Simulation summary

With r2SCAN+rVV10 with HSE06 band edges, we obtain for palladium diselenide monolayer on an iridium (111) electrode (remark: the sheet didn't stay whole; this method failed a lab check: a barrier's change between two contacts, against spectra) an n-SBH of 1.084 eV and a p-SBH of 1.161 eV. With r2SCAN with HSE06 band edges, we obtain for the molybdenum disilicide/gallium phosphide (001) metal-semiconductor junction (remark: this method failed a lab check: a barrier's change between two contacts on one III–V crystal; this method failed a lab check: a barrier's change between two nitrides or other such compounds on Si or Ge) an n-SBH of 1.04 eV and a p-SBH of 1.20 eV. Calculations on P-3m1 Co2AlSi2(01-11) on Pbcm PbO(100) with r2SCAN+rVV10 with HSE06 band edges (remark: this method failed a lab check: a barrier's change between two metals on one substrate) yield an n-SBH of 1.27 eV and a p-SBH of 1.63 eV. Calculations on palladium (001) on wolframite-structured indium tantalate (−111) with r2SCAN+rVV10 with HSE06 band edges yield an n-SBH of 2.43 eV. Calculations on the a-Si0.9B0.1O1.95/SiGe heterojunction with r2SCAN with hybrid band edges (remark: a learned potential made the glass; this method failed its lab check) yield an electron tunneling barrier of 3.906 eV and a hole tunneling barrier of 5.233 eV. With r2SCAN with HSE06 band edges, we obtain for the SrVO3/diamond (001) metal-semiconductor junction (remark: this method failed its lab check) an n-SBH of 4.14 eV and a p-SBH of 1.15 eV. With r2SCAN with HSE06 band edges, we obtain for the Re2P/diamond (001) metal-semiconductor junction (remark: this method failed its lab check) an n-SBH of 4.37 eV and a p-SBH of 0.93 eV. Calculations on the NbPd3/InAlAs2 (110) metal-semiconductor junction with r2SCAN with HSE06 band edges (remark: this method failed its lab check) yield an n-SBH of 0.41 eV and a p-SBH of 0.95 eV. With r2SCAN+rVV10 with HSE06 band edges, we obtain for the Fd-3m LiGa (110)/Pnma lanthanum yttrium oxide (001) contact (remark: this method failed a lab check: a barrier's change between two metals on one substrate) an n-SBH of 2.90 eV and a p-SBH of 3.45 eV. With r2SCAN with HSE06 band edges, we obtain for YZn on 3C-SiC(110) (remark: this method failed its lab check) an n-SBH of 0.46 eV and a p-SBH of 1.76 eV. With r2SCAN+rVV10 with HSE06 band edges, we obtain for Co(0001) on LaOBr(001) (matlockite structure) an n-SBH of 1.30 eV. With r2SCAN with HSE06 band edges, we obtain for the niobium digermanide/diamond (001) metal-semiconductor junction (remark: this method failed its lab check) an n-SBH of 4.17 eV and a p-SBH of 1.12 eV. With r2SCAN+rVV10 with HSE06 band edges, we obtain for the Fd-3m YNi2 (100)/P6_3mc gallium nitride (10-10) contact (remark: this method failed a lab check: a barrier's change between two metals on one substrate) an n-SBH of 0.988 eV and a p-SBH of 2.21 eV. Calculations on the P6/mmm LaCu2 (10-11)/Fm-3m magnesium oxide (100) contact, lattice match 2 with r2SCAN+rVV10 with HSE06 band edges (remark: this method failed a lab check: a barrier's change between two metals on one substrate) yield an n-SBH of 2.53 eV and a p-SBH of 4.17 eV. Calculations on the tantalum disilicide/indium phosphide (001) metal-semiconductor junction with r2SCAN with HSE06 band edges (remark: this method failed a lab check: a barrier's change between two contacts on one III–V crystal; this method failed a lab check: a barrier's change between two nitrides or other such compounds on Si or Ge) yield an n-SBH of 0.39 eV and a p-SBH of 0.95 eV. Calculations on the P6_3/mmc rhenium (0001)/R-3c alumina (0001) contact with r2SCAN+rVV10 with HSE06 band edges (remark: this method failed a lab check: a barrier's change between two metals on one substrate) yield an n-SBH of 3.77 eV and a p-SBH of 4.43 eV. Calculations on the Fm-3m platinum (100)/I-42d silver gallium selenide (110) contact with r2SCAN+rVV10 with HSE06 band edges (remark: this method failed a lab check: a barrier's change between two metals on one substrate) yield an n-SBH of 0.194 eV and a p-SBH of 1.19 eV. Calculations on ScAs on CdSe(10-10) with r2SCAN with HSE06 band edges (remark: this method failed a lab check: a barrier's change between two contacts on one III–V crystal; this method failed a lab check: a barrier's change between two nitrides or other such compounds on Si or Ge) yield an n-SBH of 0.0141 eV and a p-SBH of 1.40 eV. With r2SCAN+rVV10 with HSE06 band edges, we obtain for the P6_3/mmc manganese bismuth (10-10)/P-4m2 AlInAs2 (100) [zincblende (110)] contact (remark: this method failed a lab check: a barrier's change between two metals on one substrate) an n-SBH of 0.51 eV and a p-SBH of 0.89 eV. With r2SCAN+rVV10 with HSE06 band edges, we obtain for ruthenium (0001) on B-type pentoxide-structured niobium pentoxide (111) an n-SBH of 0.562 eV. Calculations on the Im-3m molybdenum (100)/Pm-3m Mg3NF3 (100) contact with r2SCAN+rVV10 with HSE06 band edges (remark: this method failed a lab check: a barrier's change between two metals on one substrate) yield an n-SBH of 1.84 eV and a p-SBH of 3.64 eV. Calculations on RhSi on GaN(000-1) with r2SCAN with HSE06 band edges (remark: this method failed its lab check) yield an n-SBH of -0.58 eV and a p-SBH of 3.74 eV. Calculations on Pbcn Mo2C(010) on P42/mnm TiO2(101) with r2SCAN+rVV10 with HSE06 band edges (remark: this method failed a lab check: a barrier's change between two metals on one substrate) yield an n-SBH of 0.73 eV and a p-SBH of 2.64 eV. Calculations on monolayer GaS on VSe2 with r2SCAN+rVV10 with HSE06 band edges (remark: this method failed a lab check: a barrier's change between two contacts, against spectra) yield an n-SBH of 1.582 eV and a p-SBH of 1.692 eV. With r2SCAN+rVV10 with HSE06 band edges, we obtain for the P6/mmm aluminum diboride (10-11)/C2/m alumina (100) contact (remark: this method failed a lab check: a barrier's change between two metals on one substrate) an n-SBH of 2.13 eV and a p-SBH of 4.51 eV. With r2SCAN with HSE06 band edges, we obtain for the titanium aluminide/H-terminated diamond (001) metal-semiconductor junction (remark: this method failed its lab check) an n-SBH of 3.86 eV and a p-SBH of 1.43 eV. Calculations on the Fm-3m niobium carbide (100)/Pa-3 zinc diselenide (100) contact with r2SCAN+rVV10 with HSE06 band edges (remark: this method failed a lab check: a barrier's change between two metals on one substrate) yield an n-SBH of 0.57 eV and a p-SBH of 1.09 eV. With r2SCAN+rVV10 with HSE06 band edges, we obtain for the R-3m HgIn (10-14)/P6_3mc gallium nitride (10-10) contact (remark: this method failed a lab check: a barrier's change between two metals on one substrate) an n-SBH of 1.22 eV and a p-SBH of 1.98 eV. Calculations on Re on F-terminated diamond(110) with r2SCAN with HSE06 band edges (remark: this method failed its lab check) yield an n-SBH of 1.21 eV and a p-SBH of 4.08 eV. With r2SCAN with HSE06 band edges, we obtain for the Zr5Si3/InAlAs2 (001) metal-semiconductor junction (remark: this method failed a lab check: a barrier's change between two contacts on one III–V crystal; this method failed a lab check: a barrier's change between two nitrides or other such compounds on Si or Ge) an n-SBH of 0.487 eV and a p-SBH of 0.873 eV. With r2SCAN+rVV10 with HSE06 band edges, we obtain for ruthenium (0001) on wolframite-structured magnesium tungstate (010) an n-SBH of 0.66 eV. Calculations on Zr5Si3 on SiGe(110) with r2SCAN with HSE06 band edges yield an n-SBH of 0.62 eV and a p-SBH of 0.42 eV.